formula & symmetry & method & result \\
\hline
Fe$_{4}$Ni & Fmmm & EAM (force field) & volume of the unit cell 229.2 Å³; number of formula units Z 4 \\
NaTiO(PO4) & P21/c & DFT (r2SCAN) & unit cell volume (Z = 4) 361.0 Å³ \\
YIrAl & Pnma & DFT (r2SCAN) & conventional cell volume (Z = 4) 229.1 Å³ \\
SnMoSe$_{3}$Te & Pm & DFT (LDA) & volume of the conventional unit cell (Z = 1) 142.8 Å³ \\
CuInGaO$_{4}$ & R3m & SevenNet-l3i5 (machine-learned potential) & unit cell volume (hexagonal axes, Z = 3) 251.3 Å³; volume per atom 11.97 Å³ \\
antiperovskite Sc$_{3}$InN & Pm$\bar{3}$m & DFT-PBEsol & unit-cell volume (Z = 1) 86.15 Å³; volume per atom 17.23 Å³ \\
Gd2B3C2 & Cmmm & DFT (r2SCAN) & unit-cell volume (14 atoms) 174.3 Å³ \\
rocksalt LiCl & - & DFT-PBEsol & unit cell volume 129.8 Å³; number of formula units Z 4 \\